r2SCAN with the coupling to phonons run on tetragonal MoSi2 finished: Sommerfeld constant from r2SCAN with any spin-orbit coupling correction included = 0.53 mJ/(mol K²) [experimental value: Sommerfeld coefficient = 0.57 mJ/(mol K²) (low-temperature specific heat)]